DFT results

Crystal & Space group & Theory & Result \\
\hline
monoclinic Sb$_{4}$Se$_{3}$S$_{3}$ & P2$_{1}$/m & r2SCAN+rVV10 & cell volume V 528.0 Å³; number of formula units Z 2 \\
orthorhombic aluminum & Cmcm & MS-PBEl & cell volume V (4 atoms) 70.34 Å³; volume per atom 17.59 Å³ \\
ZrTiSe4 & I-4m2 & DFT (LDA) & cell volume V (12 atoms) 277.5 Å³; volume per atom 23.13 Å³ \\
tetragonal ScZrN$_{2}$ & P4/mmm & optB88-vdW & cell volume V 47.05 Å³; number of atoms in the cell 4 \\
Ta3W3N4 & P4mm & DFT-PBEsol & cell volume V 114.7 Å³; number of formula units Z 1 \\
orthorhombic CaMgGa$_{6}$ & Pmm2 & DFT-r2SCAN & cell volume V (Z = 1) 157.9 Å³; volume per atom 19.74 Å³ \\
monoclinic AlIn$_{2}$GaN$_{4}$ & Pm & GFN1-xTB (tight binding) & cell volume V 119.3 Å³; number of formula units Z 1 \\
layered perovskite lanthanum dititanate & P2$_{1}$ & DFT-PBEsol & cell volume V (Z = 4) 549.1 Å³ \\
monoclinic AgCu$_{9}$ & C2/m & PET-MAD-S 1.6 (machine-learned potential) & cell volume V 241.7 Å³; number of atoms in the cell 20 \\
tetragonal BaTi$_{6}$Tc$_{4}$Bi$_{2}$ & P4/mmm & DFT-r2SCAN & cell volume V 265.6 Å³; number of formula units Z 1 \\
GaIn5P3Sb3 & Pmm2 & DFT-PBEsol & cell volume V 345.2 Å³; number of atoms in the cell 12; volume per atom 28.77 Å³ \\
tetragonal AgXeF$_{9}$ & I4/m & r2SCAN+rVV10 & cell volume V 607.6 Å³; number of formula units Z 4 \\
orthorhombic Rb$_{4}$AuCl$_{3}$ & Cmmm & DFT-PBEsol & cell volume V 581.9 Å³; number of atoms in the cell 16 \\
VTa3N4 & P-6m2 & DFT-PBEsol & cell volume V (8 atoms) 80.97 Å³; volume per atom 10.12 Å³ \\
hexagonal MgY$_{2}$GeS$_{6}$ & P$\bar{6}$m2 & DFT-PBEsol & cell volume V 228.1 Å³; number of atoms in the cell 10 \\
hexagonal Mg$_{2}$LaTe$_{3}$F & P$\bar{6}$m2 & PET-MAD-S 1.6 (machine-learned potential) & cell volume V 178.8 Å³; number of atoms in the cell 7 \\